Simulation summary

Calculations on BaSr2As2 (P-3m1) with PBEsol+D3 (remark: without LO-TO splitting) yield an ω_max(Γ) of 162 cm^-1. With r2SCAN, we obtain for AlCa2Pt3Si4 (No. 115) a resistivity × MFP, worst axis of 20.9 ×10⁻¹⁶ Ω m². With r2SCAN+rVV10, we obtain for I4/mmm TiAl3(112) on Ima2 Ca2Ga2O5(010) (remark: this method failed a lab check: work of separation) a work of interfacial separation of 1.80 J m⁻². Calculations on CaMg2N2(0001) with an Ar(111) overlayer with r2SCAN+rVV10 with HSE06 band edges yield a valence band discontinuity ΔEv (positive if higher in Ar) of -7.84 eV and a conduction band discontinuity ΔEc (positive if higher in Ar) of -0.734 eV. With r2SCAN with HSE06 band edges, we obtain for a Cl dopant on an O site in O9P2Ti2 (No. 2) (crystallographic site 2i, (x, y, z) = (0.13, 0.78, 0.98)) (remark: further charges may be stable) a zero-phonon line energy E_ZPL for capture of a hole by the defect with charge 0 of 3.54 eV, a lattice reorganization energy λ (h⁺ capture, initial q = 0) of 0.93 eV, a mean energy of the phonons coupled to hole capture by a centre of charge 0 of 109 meV, a S (Huang–Rhys, lower bound) for h⁺ capture at q = 0 of 8.6, a classical barrier for nonradiative hole capture in charge state 0 of 1.83 eV and a luminescence band maximum for radiative capture of a hole by the defect with charge 0 of 2.61 eV. With HSE06, we obtain for GeN2OSi (No. 8) a high-frequency relative permittivity of 3.40, a refractive index of 1.85, a birefringence magnitude of 0.106, a R (below Eg) of 0.088 and an electronic polarizability αe of 6.76 Å³ per formula unit. Calculations on the (110) InIrY2 surface (No. 123) (film 4.9 angstroms in thickness) with HISS (remark: doubtful: it includes the strain energy of another functional's geometry) yield a γ_surf of 1.0 J m⁻². Calculations on Co migration by the interstitial mechanism in Ge (diamond-cubic, charge +1, unpaired electrons: 2) with HSE06 (remark: The search reached its limit of time before it had tried every likely hop, so a lower path is likelier than usual) yield a migration energy for three-dimensional diffusion of 0.45 eV. Calculations on C26H22MnN12 (No. 2) with r2SCAN+rVV10 yield a net spin moment of 0.1 μ_B/atom. Calculations on HgTe6 (No. 5) (temperature: 300, carriers: electrons, doping: 19) with r2SCAN yield an AMSET-calculated n-type mobility at room temperature along the axis with the second-highest mobility of 85 cm² V⁻¹ s⁻¹, a fraction of electron scattering due to polar phonons in the pure crystal at room temperature of 82 %, a Fröhlich scattering rate for electrons in the pristine material at room temperature of 34.9 per ps, a μn from AMSET at room temperature and 10¹⁹ electrons/cm³ of 74 cm² V⁻¹ s⁻¹, an electrical conductivity at an electron concentration of 10¹⁹ cm⁻³ and 300 K (AMSET) of 118 S/cm and a peak n-type thermoelectric power factor S²σ at room temperature along the most favorable axis, from AMSET of 54.6 μW/(cm K²). With r2SCAN, we obtain for CuFeHf2 (No. 225) a shortest Hf–Cu distance of 2.76 angstrom and a shortest Hf–Fe distance of 2.76 angstrom. Calculations on a-SiO2–La2O3–SrO (77.2 mol% SiO2, 17 mol% La2O3, 5.8 mol% SrO) with r2SCAN+rVV10 (remark: a learned potential made the glass) yield a mass density (ρ) of 3.847 g/cm3, an elastic modulus of 73.167 GPa, a mean coordination of the cations of 5.029, an average bond distance of 2.052 angstrom and an energy of formation ΔEf of -3.247 eV/atom. Calculations on Si on the N site adjacent to the O interstitial in beta-trisilicon tetranitride with HSE06 (remark: Si_N–O_i can rearrange into a lower defect; shallow levels aren't counted) yield a most negative thermodynamically stable charge state of -3 e. Calculations on Mo6Nb (No. 166) with PET-OMat-S (machine-learned potential) yield a volume of 16 Å³/atom. Calculations on Ba4C2CuLiO10 (No. 121) with HSE06 yield a calculated energy gap of 2.7 eV. Calculations on Ge2HfO8Sn (No. 8) with HSE06 yield a calculated minimum direct energy gap of 4.754 eV. Calculations on Sb on Mo's site in MoO3 (Pna21) (in the growth that favours it most) with r2SCAN with HSE06 band edges yield a defect formation energy at the valence band maximum (q = +2) of -0.23 eV, a defect formation energy at the valence band maximum (q = 0) of 2.48 eV and a defect formation energy at the valence band maximum (q = -1) of 3.56 eV. With r2SCAN, we obtain for Al8P4As3Sb (P3m1) a wavenumber of the lowest-lying optical phonon at the Brillouin zone centre (negative if imaginary) of 37.04 cm^-1. With PET-OMAD-S (machine-learned potential), we obtain for CsLiS (No. 194) a wavenumber of the lowest-lying optical phonon at the Brillouin zone centre (negative if imaginary) of 45.40 cm^-1. Calculations on AlB2O6Tl (No. 148) with r2SCAN yield an energy above the convex hull of 0.0 meV per atom, a cohesive energy of 5.86 eV/atom, a calculated density of 6.06 g/cm3 and a formation energy E_f calculated with spin–orbit coupling (SOC) of -2.335 eV/atom. Calculations on Cd3ZnTe2Se2 (C2) with Stillinger-Weber (force field) yield a compression modulus of 52 GPa. With r2SCAN+rVV10, we obtain for LaPtSb (P3m1) an E_form of -1.3 eV/atom. With r2SCAN with HSE06 band edges, we obtain for HfNi2Ga deposited on diamond(100) (remark: this method failed its lab check) an electron barrier height of 4.20 eV and a hole barrier height of 1.09 eV. Calculations on the Mg interstitial in a-O66.67Hf33.33 with HSE06 (remark: this method failed its lab check; a learned potential made the glass; the carrier often lies away from the defect) yield a SD of the (+2/+1) level above EV over sites of 0.16 eV, a SD of the (+1/0) level above EV over sites of 0.34 eV and a SD of the (+2/0) level above EV over sites of 0.23 eV. With r2SCAN, we obtain for Ca3Pm2UN6 (C2/m) a hole effective mass along a direction 8° from [10−1] of 3.3 m_0, a hole effective mass along a direction 9° from [101] of 3.9 m_0 and a hole eff. mass (b direction) of 4.7 m_0. With r2SCAN+U, we obtain for O13V7 (No. 2) a net spin moment of 0.5 μ_B/atom. With r2SCAN, we obtain for FeMnSi (No. 189) a manganese phonon band centre of 192 cm^-1, an iron phonon band centre of 225 cm^-1 and a silicon phonon band centre of 332 cm^-1. With HSE06, we obtain for Cs2MgF4 (I4/mmm) a calculated direct gap Eg^dir of 8.60 eV and a calculated Eg (with SOC) of 8.44 eV. Calculations on Ba2CuO8P2 (No. 12) with r2SCAN and HSE06 yield a highest polar LO phonon frequency of 1155 cm^-1. With HSE06, we obtain for MgNbPt2 (No. 123) a calculated energy gap of 0.0 eV. Calculations on the (001) Al2Cu2STe3 surface (No. 5) (Cu termination above Te, from the bulk band edges) with HSE06 yield a valence band maximum below the vacuum level of 5.4 eV. With HSE06, we obtain for CH3CeO7S (No. 76) a calculated direct gap Eg^dir of 4.66 eV.